According to r²SCAN, trigonal Ti-W compound TiW2 [P-3m1, trigonal] has a paramagnetic Curie temperature θp of 118 K.